DFT results

r2SCAN gives KCuTiTe3 [C222_1, orthorhombic] a density of 4.46 g/cm³, an energy above competing phases of 49 meV/atom and a cohesive energy of 3.49 eV/atom.
r2SCAN gives zinc carbodiimide (ZnCN2) [C2/c, monoclinic] a net magnetic moment of 0.00 μB/atom.